{"compound": "AlAu₃Zr₂", "space_group": "Fmmm", "method": "r2SCAN", "unit cell volume [Å³]": 877.0, "number of atoms in the cell": 48}
{"compound": "In₂Ni", "space_group": "Fm3̄m", "method": "r2SCAN", "unit-cell volume (12 atoms) [Å³]": 234.2}
{"compound": "Al₃InZn₂", "space_group": "Fmm2", "method": "PBEsol", "cell volume [Å³]": 419.1, "number of formula units Z": 4}
{"compound": "FeB (iron monoboride)", "space_group": "Cmcm", "method": "r2SCAN", "conventional cell volume [Å³]": 64.48, "number of formula units Z": 4, "volume per atom [Å³]": 8.060}
{"compound": "NaO3", "space_group": "Imm2", "method": "PBEsol", "volume of the conventional unit cell (Z = 2) [Å³]": 101.9}
{"compound": "In5NP2As2", "space_group": "R3m", "method": "PBE", "cell volume (hexagonal axes, Z = 3) [Å³]": 764.8}
{"compound": "CsNaH2O2", "space_group": "Pm", "method": "SevenNet-0+D3(BJ) (machine-learned potential)", "volume of the unit cell [Å³]": 107.4, "number of atoms in the cell": 6}
{"compound": "Ga₄In₁₀Se₂₁", "space_group": "P31c", "method": "r2SCAN+rVV10", "unit-cell volume (70 atoms) [Å³]": 1906, "volume per atom [Å³]": 27.23}
{"compound": "GeMgNa₂Te₄", "space_group": "I4̄2m", "method": "PET-OMAD-S (machine-learned potential)", "volume of the unit cell (16 atoms) [Å³]": 455.6}
{"compound": "MgZrO₃ (magnesium zirconate)", "space_group": "P4mm", "method": "PBEsol", "unit-cell volume (Z = 1) [Å³]": 69.50}
{"compound": "HgGa4P4S", "space_group": "R3m", "method": "PET-MAD-S 1.6 (machine-learned potential)", "cell volume V (hexagonal axes, Z = 3) [Å³]": 633.8, "volume per atom [Å³]": 21.13}
{"compound": "Mo₆Nb₅Ta", "space_group": "Immm", "method": "PBEsol", "unit cell volume (24 atoms) [Å³]": 391.1}